DFT results

Compound & Symmetry & System & Functional & Remark & Result & expt. \\
\hline
SrNiTeO6 & P312 & - & HSE06 & - & calculated lowest direct band-gap energy E_dir 3.261 eV & - \\
Zn0.5Mg0.5Al2O4 & Fd-3m & random alloy & HSE06 & - & calculated band gap with SOC 6.48 eV; calculated minimum direct band gap 6.48 eV; calculated band gap bowing parameter 0.43 eV & - \\
V3Te2Se2 & C2/m & - & r2SCAN & - & single-crystal elastic constant C46 2.4 GPa & - \\
ScPtAg2 & P4/mmm & - & r2SCAN & - & bulk modulus 124 GPa & - \\
RuPdGa2 & Fm-3m & neutral Ga_Ru, 32-atom supercell & MS0 & - & density of states within about 0.4 eV of the Fermi energy 0.423 states/eV per atom & - \\
HfTiNi6 & P-6m2 & - & HSE06 & - & lowest zone-center optical phonon frequency (negative if imaginary) 119.0 cm^-1 & - \\
Ca2YNbO6 & P21/c & - & r2SCAN & - & shear modulus of elasticity 81 GPa; elastic modulus (E) 206 GPa & - \\
SrPt3O6 & Cmmm & - & r2SCAN & - & splitting of the top two valence bands 0.22 eV & - \\
Co4Ni3Ag & P-4m2 & - & MACE-MPA-0 (machine-learned potential) & - & Hill shear modulus 85.61 GPa; VRH Young's modulus 221.3 GPa; elastic constant C11 257.2 GPa; elastic constant C12 136.6 GPa; elastic constant C13 142.2 GPa; elastic constant C33 244.7 GPa & - \\
monolayer HfS2 stacked on monolayer SnSe & - & - & r2SCAN+rVV10 with HSE06 band edges & unreliable, as it has next to no gap; this method failed a lab check: barrier for holes & valence band offset ΔEv (positive if lower in the top layer) 1.663 eV & - \\
Rb2Sc2TiS6 & C2/m & - & HSE06 & - & calculated minimum direct band gap 2.26 eV; calculated band gap with SOC 1.93 eV & - \\
TaRh & P4/mmm & - & PBEsol & - & atomic volume 15.4 Å³/atom & - \\
TiPt3S3Se5 & Pm & lattice parameters set to ZrPt3S3Se5 values & rVV10 & without LO-TO splitting & highest Γ-point phonon frequency 346 cm^-1 & - \\
V6NiSb & Pm-3 & - & r2SCAN & - & site-resolved magnetic moment (V) 0.42 μ_B; site-resolved magnetic moment (Ni) 0.54 μ_B & - \\
SrLaMg2Ru & P4/mmm & - & r2SCAN & - & absorption cross section per unit volume of a small sphere in water from 400 to 700 nm 25 μm²/μm³; absorption cross section per unit volume of a small sphere in water from 700 to 1350 nm 11 μm²/μm³ & - \\
Bi2(SeO3)3 & P21/c & V_O, 4e position (0.06, 0.05, 0.43), grown under conditions most conducive to this defect & r2SCAN with HSE06 band edges & further charges may be stable & defect formation energy at the valence band maximum (q = +2) -2.45 eV; defect formation energy at the valence band maximum (q = +1) -1.11 eV; defect formation energy at the valence band maximum (q = 0) 1.07 eV & - \\
Ca2HfZrO6 & P21/c & V_Ca & r2SCAN with HSE06 band edges & further charges may be stable & zero-phonon transition energy for electron capture by the q = -1 defect 4.56 eV; structural relaxation energy after a defect of charge -1 captures an electron 1.27 eV; mean energy of the phonons coupled to electron capture by a center of charge -1 52 meV; lower bound on the electron–phonon coupling strength (Huang–Rhys S) for electron capture at defect charge -1 24.7; classical energy barrier to non-radiative electron capture by the defect in charge state -1 2.12 eV; peak emission energy Eem for electron capture at charge -1 (if radiative) 3.29 eV & - \\
Fe3Ge & Pm-3m & Ga_Ge, 1/8 substitution & r2SCAN & - & length of lattice vector a 3.661 Å; mean dopant–neighbour distance over the 12 closest atoms 2.587 Å; ΔV_atom/V_atom -0.439 % & - \\
MoTi4N5 & I4/mmm & - & HSE06 & - & density of states within about 0.2 eV of the Fermi energy 0.315 states/eV per atom; Hill shear modulus 177.6 GPa; VRH Young's modulus 450.4 GPa; elastic constant C11 599.6 GPa; elastic constant C12 252.6 GPa; elastic constant C13 139.9 GPa & - \\
Ta4ZrC4 & I4/m & - & PBEsol & - & formation energy from the elements -0.74 eV/atom & - \\
PdInTe4 & C2/m & - & r2SCAN+rVV10 & - & DOS at EF with SOC 0.45 per eV per atom & - \\
B2PN & Amm2 & - & rev-vdW-DF2 & - & BN–BP mixing energy (Fmm2 endmembers as reference) 395.1 meV/atom & - \\
SrCd2P2 & P-3m1 & - & r2SCAN & - & formation energy from the elements -0.75 eV/atom & - \\
ZnTa2O6 & P321 & - & r2SCAN + spin-orbit coupling & - & r2SCAN+SOC band gap 3.60 eV & ZnTa2O6 (Pbcn): band gap 4.36 eV \\